Compound, Symmetry, Method, Result
GeAs₂S₂Te₂, "I4̄m2, no. 119", MACE-MPA-0 (machine-learned potential), cell volume (14 atoms) 333.4 Å³; volume per atom 23.82 Å³
YbAg2, Fd-3m, r2SCAN meta-GGA, cell volume (24 atoms) 506.7 Å³
ordered Zr₀.₂₅Ti₀.₇₅O₂, "Cm, no. 8", r2SCAN+D3(BJ)-ATM, cell volume 301.6 Å³; number of atoms in the cell 24
PbSiC₂, "Pmm2, no. 25", r2SCAN+rVV10, cell volume (4 atoms) 62.68 Å³
NiB4, R-3m, HISS+SOC, cell volume (hexagonal axes) 106.5 Å³; number of formula units Z 3; volume per atom 7.097 Å³
Sn₃Fe₄, "I4/mmm, no. 139", r2SCAN meta-GGA, cell volume 247.1 Å³; number of formula units Z 2
MoP2, Cmc21, r2SCAN meta-GGA, cell volume 177.1 Å³; number of formula units Z 4
Sn₅Ce₂, "Cmmm, no. 65", r2SCAN+rVV10, cell volume 749.0 Å³; number of atoms in the cell 28; volume per atom 26.75 Å³
CsRbPdC2, P3m1, HISS+SOC, cell volume (5 atoms) 140.0 Å³
palladium selenate (PdSeO₄), "C2/c, no. 15", r2SCAN+rVV10, cell volume 336.5 Å³; number of atoms in the cell 24
ordered Ba₀.₅Sr₁.₅Si₃, "Amm2, no. 38", PET-OMat-S (machine-learned potential), cell volume (20 atoms) 512.4 Å³
SnSi₃C₄, "P4̄3m, no. 215", DFT (PBE), cell volume 94.55 Å³; number of formula units Z 1